| Formula | Symmetry | Functional | Result |
|---|---|---|---|
| PrPdCd intermetallic | P-62m | r2SCAN | mean Bader basin volume (Pr) 21.7 Å³; mean Bader basin volume (Pd) 25.0 Å³; mean Bader basin volume (Cd) 23.1 Å³ |
| CuAu-type LiBi | - | r2SCAN | mean Bader basin volume (Li) 4.3 Å³; mean Bader basin volume (Bi) 43.5 Å³ |
| BaMg2Au intermetallic | Cmcm | r2SCAN | mean Bader basin volume (Ba) 31.8 Å³; mean Bader basin volume (Mg) 16.3 Å³; mean Bader basin volume (Au) 49.5 Å³ |
| ordered K1.5Na0.5USe3 | C2/m | r²SCAN+rVV10 | mean Bader basin volume (K) 21.5 Å³; mean Bader basin volume (Na) 9.8 Å³; mean Bader basin volume (U) 21.1 Å³; mean Bader basin volume (Se) 39.2 Å³ |
| V2P5 (vanadium phosphide) | Pnma | r2SCAN | mean Bader basin volume (V) 9.0 Å³; mean Bader basin volume (P) 15.9 Å³ |
| LaY5Au6 | Cmmm | r2SCAN | mean Bader basin volume (La) 21.9 Å³; mean Bader basin volume (Y) 15.8 Å³; mean Bader basin volume (Au) 30.6 Å³ |
| Na2LiPuBr6 | R3 | r²SCAN+U | mean Bader basin volume (Na) 9.9 Å³; mean Bader basin volume (Li) 4.2 Å³; mean Bader basin volume (Pu) 21.5 Å³; mean Bader basin volume (Br) 42.0 Å³ |
| TiNiIn5 intermetallic | P4/mmm | r2SCAN | mean Bader basin volume (Ti) 13.7 Å³; mean Bader basin volume (Ni) 15.4 Å³; mean Bader basin volume (In) 22.9 Å³ |
| MgHfCoNi intermetallic | F-43m | r2SCAN | mean Bader basin volume (Mg) 5.2 Å³; mean Bader basin volume (Hf) 14.6 Å³; mean Bader basin volume (Co) 19.3 Å³; mean Bader basin volume (Ni) 19.8 Å³ |
| ZrNiGa2 intermetallic | Cmcm | r2SCAN | mean Bader basin volume (Zr) 14.5 Å³; mean Bader basin volume (Ni) 14.7 Å³; mean Bader basin volume (Ga) 15.9 Å³ |
| LaP2 (lanthanum phosphide) | P21/c | r2SCAN | mean Bader basin volume (La) 21.5 Å³; mean Bader basin volume (P) 23.8 Å³ |
| Mg4AgZn3 | R-3m | r2SCAN | mean Bader basin volume (Mg) 6.3 Å³; mean Bader basin volume (Ag) 31.1 Å³; mean Bader basin volume (Zn) 27.8 Å³ |
| LaB4 (lanthanum boride) | P4/mbm | r2SCAN | mean Bader basin volume (La) 19.1 Å³; mean Bader basin volume (B) 9.3 Å³ |
| C8H8N2O | P-1 | r²SCAN+rVV10 | mean Bader basin volume (C) 8.9 Å³; mean Bader basin volume (H) 5.6 Å³; mean Bader basin volume (O) 17.4 Å³; mean Bader basin volume (N) 17.0 Å³ |
| SrVGe3 (strontium vanadium germanide) | P63/mmc | r2SCAN | mean Bader basin volume (Sr) 17.3 Å³; mean Bader basin volume (V) 11.9 Å³; mean Bader basin volume (Ge) 23.1 Å³ |
| Sr3Ac2N4 | C2/m | r2SCAN | mean Bader basin volume (Sr) 19.3 Å³; mean Bader basin volume (Ac) 30.7 Å³; mean Bader basin volume (N) 20.5 Å³ |